Calculated properties

- Sc4Co2NiIr [R-3m]: r2SCAN occupation n_3d per Sc atom 2.0, occupied Sc 3d band center relative to the Fermi level -2.10 eV, occupation n_3d per Co atom 7.9, occupied Co 3d band center relative to the Fermi level -1.82 eV, occupation n_3d per Ni atom 8.8, occupied Ni 3d band center relative to the Fermi level -2.32 eV
- La3BiO7 [Cmcm]: r2SCAN occupation n_6p per Bi atom 1.1, normalized first moment of the occupied Bi 6p projected density of states about the VBM -3.90 eV, occupation n_2p per O atom 4.8, normalized first moment of the occupied O 2p projected density of states about the VBM -1.65 eV
- PbMnPtO6 [P-31c]: r2SCAN occupation n_6s per Pb atom 1.1, normalized first moment of the occupied Pb 6s projected density of states about the VBM -7.59 eV, occupation n_6p per Pb atom 0.8, normalized first moment of the occupied Pb 6p projected density of states about the VBM -4.82 eV, occupation n_3d per Mn atom 4.8, normalized first moment of the occupied Mn 3d projected density of states about the VBM -3.72 eV
- Ba4IrI2Br [P2/m]: r2SCAN+rVV10 occupation n_5p per Ba atom 6.0, occupied Ba 5p band center relative to the Fermi level -14.65 eV, occupation n_5d per Ir atom 8.8, occupied Ir 5d band center relative to the Fermi level -2.20 eV, occupation n_5p per I atom 5.7, occupied I 5p band center relative to the Fermi level -5.19 eV
- Ag8AuIn2 [C2/m]: r2SCAN occupation n_4d per Ag atom 9.8, occupied Ag 4d band center relative to the Fermi level -4.94 eV, occupation n_5d per Au atom 9.8, occupied Au 5d band center relative to the Fermi level -4.25 eV, occupation n_5s per In atom 1.4, occupied In 5s band center relative to the Fermi level -5.81 eV
- Tl2PtS2 [Pbam]: r2SCAN occupation n_6s per Tl atom 1.8, normalized first moment of the occupied Tl 6s projected density of states about the VBM -5.62 eV, occupation n_6p per Tl atom 1.0, occupation n_5d per Pt atom 8.6, normalized first moment of the occupied Pt 5d projected density of states about the VBM -3.58 eV, occupation n_3p per S atom 4.5
- ordered Ba0.5Sr0.5Ag [Amm2]: r2SCAN occupation n_5p per Ba atom 6.0, occupied Ba 5p band center relative to the Fermi level -14.36 eV, occupation n_4d per Ag atom 9.9, occupied Ag 4d band center relative to the Fermi level -5.00 eV
- La3NiGa5 [P-62m]: r2SCAN occupation n_5d per La atom 2.2, occupied La 5d band center relative to the Fermi level -2.10 eV, occupation n_4f per La atom 0.2, occupied La 4f band center relative to the Fermi level -1.43 eV, occupation n_3d per Ni atom 8.8, occupied Ni 3d band center relative to the Fermi level -1.88 eV